tantalum monophosphide in P-6m2 by DFT (PBEsol) -> cell volume V 30.94 Å³, number of atoms in the cell 2